YTh2Sn2S3 (I4/mmm) by r2SCAN+rVV10 → unit cell volume 380.6 Å³, number of formula units Z 2, volume per atom 23.79 Å³
MgHf2Sn (P4/mmm) by rMS-RPBEl → unit cell volume 84.57 Å³, number of formula units Z 1, volume per atom 21.14 Å³
ordered Ga0.75Al0.25N (R3m) by r²SCAN → unit cell volume (hexagonal axes, 24 atoms) 267.3 Å³, volume per atom 11.14 Å³
La2Au (Pnma) by r2SCAN+rVV10 → unit cell volume (12 atoms) 358.9 Å³, volume per atom 29.91 Å³
Ba2LuAsO6 (Fm-3m) by r²SCAN → unit cell volume 538.1 Å³, number of formula units Z 4, volume per atom 13.45 Å³
Ti2Ru3BiAs (Cm) by r²SCAN → unit cell volume 231.3 Å³, number of atoms in the cell 14, volume per atom 16.52 Å³
La2IrGa2 (C2/m) by r²SCAN → unit cell volume (Z = 4) 498.2 Å³, volume per atom 24.91 Å³
C28H36S2 (P-1) by r2SCAN+rVV10 → unit cell volume 559.0 Å³, number of atoms in the cell 66
Y3NiPd2Tl3 (P-6) by r²SCAN → unit cell volume 194.2 Å³, number of formula units Z 1, volume per atom 21.58 Å³
TaNiCo3Cu (R3m) by MACE-MPA-0 (machine-learned potential) → unit cell volume (hexagonal axes) 219.6 Å³, number of formula units Z 3
CdZn3S2Se2 (R3m) by PBEsol → unit cell volume (hexagonal axes) 530.2 Å³, number of formula units Z 3
Nb5In (P4/mmm) by r²SCAN → unit cell volume 111.6 Å³, number of formula units Z 1, volume per atom 18.60 Å³
NaBiSi2O6 (C2/c) by r²SCAN → unit cell volume 504.4 Å³, number of formula units Z 4, volume per atom 12.61 Å³
KTlCdSnS4 (I222) by PBEsol+D3 → unit cell volume 384.3 Å³, number of atoms in the cell 16
palladium(II) selenide (P4_2/m) by SevenNet-l3i5 (machine-learned potential) → unit cell volume 329.8 Å³, number of atoms in the cell 16, volume per atom 20.61 Å³
SrInAlGe2 (P3m1) by HISS → unit cell volume (Z = 1) 124.2 Å³
SrBaHf2O6 (Fm-3m) by SCAN → unit cell volume 560.8 Å³, number of formula units Z 4
ZrTiPd2Si4 (Pm) by PBEsol → unit cell volume 123.5 Å³, number of formula units Z 1
ZrNiPb half-Heusler by r²SCAN → unit cell volume 237.8 Å³, number of formula units Z 4
K2NiF4-type Rb2MgF4 (I4/mmm) by r²SCAN → unit cell volume (14 atoms) 226.4 Å³
delafossite copper indium oxide (R-3m) by WC → unit cell volume (hexagonal axes, 12 atoms) 166.7 Å³
copper(I) telluride (R-3m) by r2SCAN+rVV10 → unit cell volume (hexagonal axes) 355.0 Å³, number of atoms in the cell 18, volume per atom 19.72 Å³
KNbO3 (Pm-3m) by PET-OMat-S (machine-learned potential) → unit cell volume (Z = 1) 66.70 Å³, volume per atom 13.34 Å³
Li2Te (P4/nmm) by HSE06 → unit cell volume (6 atoms) 127.0 Å³, volume per atom 21.16 Å³
GaTeI (P-1) by LDA → unit cell volume (6 atoms) 199.1 Å³
In2AlGaSe4 (C2) by HSE06 → unit cell volume 446.1 Å³, number of atoms in the cell 16, volume per atom 27.88 Å³
Li5Ga11Sb6SiSe12 (P1) by r2SCAN+rVV10 → unit cell volume (35 atoms) 889.4 Å³
WC-type niobium nitride by r²SCAN → unit cell volume 21.72 Å³, number of formula units Z 1
GaAlNSb (Pmc2_1) by PET-OMat-S (machine-learned potential) → unit cell volume (Z = 2) 149.1 Å³
ordered InAs0.5P0.5 (P4/mmm) by r2SCAN-L → unit cell volume 88.35 Å³, number of atoms in the cell 4, volume per atom 22.09 Å³
ZnRuGa (Cmcm) by r²SCAN → unit cell volume 165.9 Å³, number of atoms in the cell 12, volume per atom 13.83 Å³
Sc6PuO12 (R-3) by r²SCAN → unit cell volume (hexagonal axes) 672.0 Å³, number of atoms in the cell 57, volume per atom 11.79 Å³